Compound & Symmetry & Theory & Result \\
\hline
YSc3Se6 & R3 & r2SCAN+rVV10 & unit cell volume (hexagonal axes, 30 atoms) 753.9 Å³ \\
Ba4Te3S & Pm-3m & SCAN & unit cell volume 331.2 Å³; number of formula units Z 1 \\
BaAl2Te4 & I4/m & r2SCAN+rVV10 & unit cell volume (Z = 2) 483.7 Å³ \\
HfPd6Zn & P4/mmm & r2SCAN+SOC & unit cell volume (Z = 1) 121.5 Å³; volume per atom 15.19 Å³ \\
Nb5Te & Cmmm & r2SCAN+rVV10 & unit cell volume (12 atoms) 220.0 Å³; volume per atom 18.33 Å³ \\
Ho5Fe6Co15C4 & P6/mmm & PBE & unit cell volume 375.0 Å³; number of formula units Z 1 \\
MnFe3Co10 & Pm & MEAM (force field) & unit cell volume 158.0 Å³; number of atoms in the cell 14; volume per atom 11.29 Å³ \\
GaCu & P3m1 & LDA & unit cell volume (Z = 2) 53.56 Å³; volume per atom 13.39 Å³ \\
TaSn3S2Se6 & P3m1 & r2SCAN+rVV10 & unit cell volume 294.8 Å³; number of atoms in the cell 12; volume per atom 24.57 Å³ \\
Nb10CoRh & C2/m & HSE06 & unit cell volume 401.4 Å³; number of formula units Z 2; volume per atom 16.72 Å³ \\
Rb2BeSiTe2Se2 & Cc & r2SCAN+rVV10 & unit cell volume 1972 Å³; number of formula units Z 8; volume per atom 30.82 Å³ \\
wurtzite GaSb & P63mc & revTPSS & unit cell volume 114.8 Å³; number of formula units Z 2; volume per atom 28.70 Å³ \\
PtAuCu2Zn4 & Pmmm & PBE & unit cell volume (Z = 1) 114.6 Å³; volume per atom 14.33 Å³ \\
La2Hf2O7 & Cmc21 & r2SCAN & unit cell volume 641.1 Å³; number of atoms in the cell 44 \\
SrScAgSSe2 & Cmcm & HSE06 & unit cell volume 553.0 Å³; number of atoms in the cell 24 \\
MgHgZn2Te4 & Cm & PET-OMat-S (machine-learned potential) & unit cell volume 520.4 Å³; number of formula units Z 2 \\
Hg4SSeTe2 & I-4 & Stillinger-Weber (force field) & unit cell volume (16 atoms) 478.9 Å³ \\
LiScAuSn & F-43m & PBEsol & unit cell volume (Z = 4) 289.8 Å³ \\
Mg3WAs3 & Cmcm & r2SCAN & unit cell volume (Z = 4) 559.2 Å³ \\
W3Ge & P4/nmm & r2SCAN & unit cell volume 124.3 Å³; number of atoms in the cell 8 \\
Mn4Co8Ga3As & R-3m & r2SCAN & unit cell volume (hexagonal axes) 551.0 Å³; number of atoms in the cell 48; volume per atom 11.48 Å³ \\
TiCoAl & Cmcm & PBEsol & unit cell volume (Z = 4) 159.6 Å³; volume per atom 13.30 Å³ \\
TiV15 & Pm-3m & r2SCAN & unit cell volume (Z = 1) 215.8 Å³; volume per atom 13.48 Å³ \\
In5AlN6 & P-4m2 & r2SCAN & unit cell volume 175.8 Å³; number of atoms in the cell 12 \\